r²SCAN run on orthorhombic intermetallic MgPd₂Ga (Cmcm) finished: nearest neighbours (Pd–Ga) = 2.65 Å, nearest neighbours (Mg–Pd) = 2.68 Å
r²SCAN run on MgOs3B4 (Cmcm) finished: nearest neighbours (B–B) = 2.00 Å, nearest neighbours (Os–B) = 2.17 Å, nearest neighbours (Mg–B) = 2.61 Å
r²SCAN run on La2MnGa6 (Fm-3m) finished: nearest neighbours (Mn–Ga) = 2.60 Å, nearest neighbours (La–Ga) = 3.21 Å
r²SCAN run on orthorhombic ordered Ba₀.₅Ca₀.₅Al₂O₄ (Imm2) finished: nearest neighbours (Al–O) = 1.75 Å, nearest neighbours (Ca–O) = 2.39 Å, nearest neighbours (Ba–O) = 2.76 Å
r²SCAN run on orthorhombic intermetallic Y₂Ti₃Sn₄ (Pnma) finished: nearest neighbours (Ti–Sn) = 2.77 Å, nearest neighbours (Y–Sn) = 3.01 Å
r²SCAN run on MgPt6Sb (Fm-3m) finished: nearest neighbours (Mg–Pt) = 2.82 Å, nearest neighbours (Pt–Sb) = 2.82 Å
r²SCAN run on orthorhombic intermetallic BaCa₁₀Mg₂ (Fmmm) finished: nearest neighbours (Ca–Mg) = 3.51 Å, nearest neighbours (Ca–Ca) = 3.53 Å, nearest neighbours (Ba–Ca) = 4.40 Å
r2SCAN+rVV10 run on tetragonal ordered HgSe₀.₅S₀.₅ (I4̄2d) finished: nearest neighbours (Hg–S) = 2.56 Å, nearest neighbours (Hg–Se) = 2.66 Å
r²SCAN run on hexagonal neodymium platinum antimonide NdPtSb (P6₃mc) finished: nearest neighbours (Pt–Sb) = 2.65 Å, nearest neighbours (Nd–Pt) = 3.14 Å
r2SCAN+rVV10 run on trigonal tungsten molybdenum sulfide W₂MoS₆ (P3m1) finished: nearest neighbours (Mo–S) = 2.40 Å, nearest neighbours (W–S) = 2.41 Å
r2SCAN+rVV10 run on tetragonal mercury aluminum selenide HgAlSe₂ (I4/mcm) finished: nearest neighbours (Al–Se) = 2.40 Å, nearest neighbours (Hg–Se) = 3.01 Å
r2SCAN+rVV10 run on rhombohedral rubidium potassium scandium iodide RbK₂ScI₆ (R3) finished: nearest neighbours (Sc–I) = 2.90 Å, nearest neighbours (K–I) = 3.43 Å, nearest neighbours (Rb–I) = 3.49 Å
r2SCAN+U+rVV10 run on Cs3Cu2HgCl9 (P-3m1) finished: nearest neighbours (Cu–Cl) = 2.44 Å, nearest neighbours (Hg–Cl) = 2.63 Å, nearest neighbours (Cs–Cl) = 3.52 Å
r2SCAN+rVV10 run on monoclinic cesium rubidium silver chloride Cs₃Rb₂AgCl₆ (C2/m) finished: nearest neighbours (Ag–Cl) = 2.84 Å, nearest neighbours (Rb–Cl) = 3.23 Å, nearest neighbours (Cs–Cl) = 3.35 Å
r²SCAN run on tetragonal intermetallic NdMgSn (I4/mmm) finished: nearest neighbours (Mg–Sn) = 3.12 Å, nearest neighbours (Nd–Sn) = 3.22 Å
r²SCAN run on orthorhombic intermetallic TiRhAu (Cmcm) finished: nearest neighbours (Ti–Rh) = 2.52 Å, nearest neighbours (Au–Au) = 2.77 Å
r²SCAN run on La2Pt3CuSn4 (P-4m2) finished: nearest neighbours (Pt–Sn) = 2.63 Å, nearest neighbours (Cu–Sn) = 2.66 Å, nearest neighbours (La–Pt) = 3.45 Å
r²SCAN run on skutterudite Fe₄CeP₁₂ finished: nearest neighbours (Fe–P) = 2.23 Å, nearest neighbours (Ce–P) = 2.97 Å
r²SCAN run on hexagonal scandium bismuth antimonide Sc₁₀Bi₃Sb₃ (P6̄2m) finished: nearest neighbours (Sc–Sb) = 2.88 Å, nearest neighbours (Sc–Bi) = 2.90 Å, nearest neighbours (Sc–Sc) = 2.92 Å
r²SCAN run on rhombohedral cesium copper hydride CsCuH₂ (R3̄m) finished: nearest neighbours (Cu–H) = 1.69 Å, nearest neighbours (Cs–H) = 2.88 Å
r²SCAN run on monoclinic Cu₃GeCl₂F₆ (C2/m) finished: nearest neighbours (Ge–F) = 1.81 Å, nearest neighbours (Cu–Cl) = 2.22 Å, nearest neighbours (Cu–F) = 2.25 Å
r²SCAN run on hexagonal intermetallic ScGaAl (P6₃/mmc) finished: nearest neighbours (Ga–Al) = 2.52 Å, nearest neighbours (Sc–Ga) = 2.99 Å
r2SCAN+rVV10 run on trigonal CeLaSiCl₂ (P3m1) finished: nearest neighbours (Ce–Cl) = 2.91 Å, nearest neighbours (La–Cl) = 2.95 Å, nearest neighbours (Ce–Si) = 3.04 Å
r²SCAN run on trigonal rubidium magnesium cadmium fluoride Rb₃Mg₂CdF₉ (P3̄m1) finished: nearest neighbours (Mg–F) = 2.00 Å, nearest neighbours (Cd–F) = 2.22 Å, nearest neighbours (Rb–F) = 2.92 Å
r²SCAN run on Ag2AuGaF6 (C2/m) finished: nearest neighbours (Ga–F) = 1.87 Å, nearest neighbours (Au–F) = 2.02 Å, nearest neighbours (Ag–F) = 2.31 Å
r2SCAN+rVV10 run on Ba2Ca2Bi2Se (I4/mmm) finished: nearest neighbours (Ca–Se) = 2.69 Å, nearest neighbours (Ba–Se) = 3.21 Å, nearest neighbours (Ca–Bi) = 3.55 Å
r2SCAN+rVV10 run on Ba2CdPaS5 (Cmc21) finished: nearest neighbours (Cd–S) = 2.45 Å, nearest neighbours (Pa–S) = 2.68 Å, nearest neighbours (Ba–S) = 3.08 Å
r²SCAN run on monoclinic Pb₂NaIO₆ (P2₁/c) finished: nearest neighbours (I–O) = 1.88 Å, nearest neighbours (Na–O) = 2.31 Å, nearest neighbours (Pb–O) = 2.49 Å
r²SCAN run on rhombohedral strontium germanide SrGe₂ (R3̄m) finished: nearest neighbours (Ge–Ge) = 2.56 Å, nearest neighbours (Sr–Ge) = 3.15 Å
r²SCAN run on ScNiRuAl (Pmmm) finished: nearest neighbours (Ni–Al) = 2.64 Å, nearest neighbours (Sc–Ru) = 2.64 Å
r2SCAN+rVV10 run on tetragonal NOClF₄ (I4cm) finished: nearest neighbours (N–O) = 1.08 Å, nearest neighbours (Cl–F) = 1.74 Å
r2SCAN+rVV10 run on UHBr2 (P63/mmc) finished: nearest neighbours (U–H) = 2.29 Å, nearest neighbours (U–Br) = 3.02 Å